First-principles data

Calculations on RuReSiO8 in C2221 (u: 8.0, double counting: following, kelvin: 600) with r²SCAN+DMFT at 600 K with U = 8 eV yield a DMFT magnetic-ion character of the band-edge states (lesser of the two edge values, 0 if there is no gap or a broad band defines it) of 0.00 %. Calculations on Cd<sub>2</sub>Ti in P6/mmm, #191 (double counting: fixed, bands: r2scan, kelvin: 600) with r²SCAN+DMFT at 600 K with a fixed double counting yield a DMFT magnetic-ion character of the band-edge states (lesser of the two edge values, 0 if there is no gap or a broad band defines it) of 0.00 %. Calculations on CoPd5Sb3 in Amm2 (double counting: fixed, bands: r2scan, kelvin: 600) with r²SCAN+DMFT at 600 K with a fixed double counting yield a DMFT magnetic-ion character of the band-edge states (lesser of the two edge values, 0 if there is no gap or a broad band defines it) of 0.00 %. Calculations on MnHfGe in P-62m, #189 with r²SCAN+DMFT at 600 K with a fixed double counting yield a DMFT magnetic-ion character of the band-edge states (lesser of the two edge values, 0 if there is no gap or a broad band defines it) of 0.00 %. With PBEsol+DMFT at 600 K with a fixed double counting, we obtain for MgCu2-type Ni<sub>2</sub>Y a DMFT magnetic-ion character of the band-edge states (lesser of the two edge values, 0 if there is no gap or a broad band defines it) of 0.00 %. With r²SCAN+DMFT at 600 K with a fixed double counting, we obtain for Ba5PbNb2S10 in Fmm2 (double counting: fixed, bands: r2scan, kelvin: 600) a DMFT magnetic-ion character of the band-edge states (lesser of the two edge values, 0 if there is no gap or a broad band defines it) of 0.00 %. With r²SCAN+DMFT at 600 K with a fixed double counting, we obtain for CoFeLu<sub>2</sub>C<sub>2</sub> in Pmmm, #47 (double counting: fixed, bands: r2scan, kelvin: 600) a DMFT magnetic-ion character of the band-edge states (lesser of the two edge values, 0 if there is no gap or a broad band defines it) of 0.00 %. Calculations on PtCo<sub>7</sub> in Fm-3m, #225 (double counting: fixed, bands: r2scan, kelvin: 600) with r²SCAN+DMFT at 600 K with a fixed double counting yield a DMFT magnetic-ion character of the band-edge states (lesser of the two edge values, 0 if there is no gap or a broad band defines it) of 0.00 %. Calculations on NiCoMnMg<sub>3</sub> in F-43m, #216 (double counting: fixed, bands: r2scan, kelvin: 600) with r²SCAN+DMFT at 600 K with a fixed double counting yield a DMFT magnetic-ion character of the band-edge states (lesser of the two edge values, 0 if there is no gap or a broad band defines it) of 0.00 %. Calculations on PdVSb<sub>2</sub> in P-3m1, #164 (double counting: fixed, bands: r2scan, kelvin: 600) with r²SCAN+DMFT at 600 K with a fixed double counting yield a DMFT magnetic-ion character of the band-edge states (lesser of the two edge values, 0 if there is no gap or a broad band defines it) of 0.00 %. With PBEsol+DMFT at 600 K with J = 0.3 eV and a fixed double counting, we obtain for CoVLiGe in F-43m, #216 (j: 0.3, double counting: fixed, bands: pbesol, kelvin: 600) a DMFT magnetic-ion character of the band-edge states (lesser of the two edge values, 0 if there is no gap or a broad band defines it) of 0.00 %.